When Nb2TaMo6 (C2/m) is calculated with PET-OMat-S (machine-learned potential), the volume of the unit cell (18 atoms) is 297.4 Å³ and the volume per atom is 16.52 Å³.

We ran PET-OMat-S (machine-learned potential) on LiIn₂SbS₂ (No. 119) and found that its volume of the unit cell is 328.9 Å³ and its number of formula units Z is 2.

When Hf₅Pt₂Cu₃In₃Sn₂ (No. 160) is calculated with r²SCAN+rVV10, the volume of the unit cell (hexagonal axes, 45 atoms) is 902.7 Å³.

We ran r²SCAN+rVV10 on AcSn₂Br₇ (No. 9) and found that its volume of the unit cell (40 atoms) is 1279 Å³.

We ran MACE-MPA-0 (machine-learned potential) on W₃HfSi₅ (No. 8) and found that its volume of the unit cell (Z = 2) is 266.4 Å³ and its volume per atom is 14.80 Å³.

When ZrTiN₂ (No. 123) is calculated with PET-OMat-S (machine-learned potential), the volume of the unit cell is 44.09 Å³ and the number of formula units Z is 1.

We ran r²SCAN on Rh2CuGa (Fm-3m) and found that its volume of the unit cell (Z = 4) is 209.1 Å³.

When Sr₅Si₂N₆ (No. 12) is calculated with r²SCAN, the volume of the unit cell (Z = 4) is 859.6 Å³ and the volume per atom is 16.53 Å³.

When Fr₂Li₃IBr₄ (No. 8) is calculated with SOGGA, the volume of the unit cell is 639.5 Å³ and the number of atoms in the cell is 20.

When HfZrTi6Ge4 (Amm2) is calculated with PBEsol (remark: doubtful: it relaxed to a cell whose proportions differ from the given one's by over 8%), the volume of the unit cell is 398.7 Å³ and the number of atoms in the cell is 24.

We ran PET-MAD-S 1.6+D3(BJ) (machine-learned potential) on AgAlTe2 (I-42d) and found that its volume of the unit cell is 481.9 Å³ and its number of atoms in the cell is 16.

We ran PBEsol on CaAg₂ZnF₈ (No. 12) and found that its volume of the unit cell (Z = 2) is 342.8 Å³.